Ag2CdGeTe2Se2 [C2] / r2SCAN / unit cell volume: 466.7 Å³ / number of atoms in the cell: 16 / volume per atom: 29.17 Å³